Simulation summary

We ran DFT (r2SCAN) on a self-trapped hole (STH) in BiSnSbO$_{6}$ in P312 (remark: no self-trapped carrier was found) and found that its E$_{trap}$ is 0.00 eV.
When Mg$_{2}$ScSbO$_{6}$ in R3 is calculated with DFT (r2SCAN), the average volume per atom is 11.0 Å3/atom.
When D019 WIr$_{3}$ in P6$_{3}$/mmc (at a temperature of 600 K) is calculated with DFT (r2SCAN), the third- to second-order force ratio F$_{3}$/F$_{2}$ in percent at classical thermal displacements is 18, the percentage of the inverse lifetime of heat-carrying phonons due to four-phonon collisions is 29 and the percentage contribution of tunneling to thermal conductivity is 3.
We ran DFT (r2SCAN) on La5Gd3O12 in P1 and found that its effective density of states in the valence band at 300 K is 3.7e+20 cm⁻³, its separation of the two highest valence bands in the VBM spin channel is 0.00 eV and its energy offset to the valence-band maximum of the other spin channel is 0.06 eV.
We ran r²SCAN + spin-orbit coupling on pyrargyrite Ag3SbS3 in R3c (remark: The undoped crystal's own electrons and holes change the coefficient by 10 μV/K or more up to 10¹⁸ per cm³ at 900 K, and the second set's often at heavier doping and lower temperature too. Those values hang on the gap, and on giving electrons and holes the same relaxation time. r2SCAN usually makes a gap too narrow. HSE06 gives these bands a gap of 1.44 eV) and found that its thermoelectric power of the undoped crystal at 600 K is -15 μV K⁻¹ and its thermoelectric power of the undoped crystal at 900 K is 15 μV K⁻¹.
We ran DFT (r2SCAN) on Mg$_{2}$Pt$_{3}$Cu in Cmmm (remark: metallic, and in good metals electrons carry most of the heat) and found that its K/μ is 2.32, its longitudinal sound velocity is 4.38 km s⁻¹, its transverse elastic wave velocity v$_{t}$ is 2.29 km s⁻¹, its average speed of sound is 2.56 km s⁻¹, its Debye temperature is 312 K and its lower limit of lattice thermal conductivity is 0.83 W/mK.
When NaMoO(P$_{2}$O$_{7}$) in P2$_{1}$2$_{1}$2$_{1}$ is calculated with r²SCAN+U, the average Bader volume per Na atom is 9.5 Å3, the average Bader volume per Mo atom is 9.7 Å3, the average Bader volume per P atom is 2.8 Å3 and the average Bader volume per O atom is 16.1 Å3.
We ran DFT (r2SCAN) on Ba$_{3}$Sr$_{13}$ in Amm2 and found that its average Bader volume per Ba atom is 54.4 Å3 and its average Bader volume per Sr atom is 58.0 Å3.